Calculated properties

Task: estimate the PBEsol result for Ga_Zn in Ni3O8SbZn2 (R-3m, rhombohedral) (1 in 4) (remark: not the ground state).
Answer: substitution energy -0.55 eV

Task: estimate the optB88-vdW result for Si_Ge in AuCaGeY (F-43m, cubic) (1 in 8) (remark: doubtful: it includes the strain energy of another functional's geometry).
Answer: substitution energy 0.46 eV

Q: What does MACE-MPA-0 (machine-learned potential) give for Ca_Mg in MgS2TeZn2 (Imm2, orthorhombic) (1 in 5)?
A: The substitution energy is -0.73 eV.

Q: What does LDA give for Bi_Ca in post-titanite CaGe2O5 (1 in 4) (remark: doubtful: it includes the strain energy of another functional's geometry)?
A: The substitution energy is 6.29 eV.

Task: estimate the r2SCAN result for Li_Cr in Cu3Au-type CrPt3 (1 in 8).
Answer: substitution energy -0.37 eV

Task: estimate the PBEsol result for Si substituting for Al in NaAlI4 (I-4) (1 in 8).
Answer: substitution energy 2.53 eV

Q: What does TM give for Sn_Mg (site 3 of 3) in Ag6AlMg5 (C2/m, monoclinic) (1 in 10) (remark: doubtful: it includes the strain energy of another functional's geometry)?
A: The substitution energy is 0.17 eV.

Q: What does PET-MAD-S 1.6 (machine-learned potential) give for N_Te (12-fold site) in Pd20Te7 (R-3, rhombohedral) (1 in 7)?
A: The substitution energy is 4.43 eV.

Task: estimate the HSE06 result for Mn_Nb (site 2 of 4) in Nb6TaTi (Amm2, orthorhombic) (1 in 24).
Answer: substitution energy 1.63 eV

Q: What does rVV10 give for Si_As in AsNbO4 (P-1, triclinic) (1 in 6)?
A: The substitution energy is -1.47 eV.

Task: estimate the mBEEF result for Sb_Te in Hg3STe2 (C2, monoclinic) (1 in 8) (remark: doubtful: it includes the strain energy of another functional's geometry).
Answer: substitution energy 1.10 eV

Task: estimate the r2SCAN+SOC result for Sn_In (8-fold site) in AlAs2In (Amm2, orthorhombic) (1 in 12) (remark: doubtful: it includes the strain energy of another functional's geometry).
Answer: substitution energy 0.33 eV

Task: estimate the PBEsol result for N_C in C2Hf4SbTe (P-6m2, hexagonal) (1 in 8).
Answer: substitution energy -1.22 eV

Task: estimate the PBEsol result for C substituting for N (next to 2 Hf, 3 Sc and 1 Zr) in Sc4Hf3ZrN8 (R-3m) (1 in 16).
Answer: substitution energy 2.16 eV

Task: estimate the HSE06+D3(BJ) result for a substitutional vanadium impurity at the Hf site in HfS4Se2Zr2 (P3m1, trigonal) (1 in 4) (remark: doubtful: it includes the strain energy of another functional's geometry).
Answer: substitution energy 2.74 eV

Task: estimate the BEEF-vdW result for Hg_Ga in CoGaY (P31m, trigonal) (1 in 9) (remark: doubtful: it includes the strain energy of another functional's geometry).
Answer: substitution energy 1.22 eV

Q: What does r2SCAN give for Mo substituting for W in TiTa6W (Pm-3) (1 in 4)?
A: The substitution energy is -0.01 eV.

Q: What does r2SCAN+rVV10 give for Cu_Pb in Ga3Ge2O14Pb3Sb (P321, trigonal) (1 in 6)?
A: The substitution energy is 2.72 eV.

Q: What does WC give for Pt substituting for Pd (12-fold site) in La3Pd5Si (C2/m) (1 in 20) (remark: doubtful: it includes the strain energy of another functional's geometry)?
A: The substitution energy is -0.43 eV.

Task: estimate the HSE06+D3(BJ) result for Si_Te (6-fold site) in rhombohedral Bi2Te3 (1 in 21).
Answer: substitution energy 2.82 eV

Q: What does vdW-DF-cx give for Pt_Si in Nb3Si2 (P4/mbm, tetragonal) (1 in 12) (remark: doubtful: it includes the strain energy of another functional's geometry)?
A: The substitution energy is 0.19 eV.

Task: estimate the r2SCAN+D3(BJ)-ATM result for Zn substituting for Cu in CuAlSe2 (P42/m) (1 in 8) (remark: doubtful: it includes the strain energy of another functional's geometry).
Answer: substitution energy 1.08 eV

Q: What does r2SCAN give for Cd_Li in AsCuLi2S4 (I-42m, tetragonal) (1 in 8)?
A: The substitution energy is 1.82 eV.

Task: estimate the PBEsol result for Sb_As (3-fold site) in As3AuCa2Zn2 (P63/mmc, hexagonal) (1 in 18).
Answer: substitution energy 0.62 eV

Q: What does rVV10 give for Br_Se (site 3 of 4) in GeSb4Se7 (P-3m1, trigonal) (1 in 28)?
A: The substitution energy is -0.11 eV.

Task: estimate the r2SCAN+rVV10 result for As_Ge in BaGePd3 (Imma, orthorhombic) (1 in 6).
Answer: substitution energy -0.34 eV

Task: estimate the r2SCAN result for K_Hf in HfSiW (Pnma, orthorhombic) (1 in 8).
Answer: substitution energy 5.65 eV

Q: What does LDA give for Sb_Pb (site 2 of 4) in Cd2Pb4SnTe7 (Cm, monoclinic) (1 in 12)?
A: The substitution energy is 0.74 eV.

Q: What does r2SCAN give for Ga_Zn (site 4 of 6) in MgS2Se2Zn3 (P3m1, trigonal) (1 in 18) (remark: doubtful)?
A: The substitution energy is 1.68 eV.

Task: estimate the r2SCAN result for Ni_Co in CoHfSi (P4/nmm, tetragonal) (1 in 8).
Answer: substitution energy -0.16 eV

Task: estimate the HSE06+D3(BJ) result for Cl substituting for Se (6-fold site) in Bi8Se3 (C2/m) (1 in 9) (remark: doubtful: it includes the strain energy of another functional's geometry).
Answer: substitution energy 0.05 eV

Q: What does PET-MAD-S 1.6+D3(BJ) (machine-learned potential) give for Sr substituting for La in BaLaCuSe3 (Pnma) (1 in 8)?
A: The substitution energy is 1.03 eV.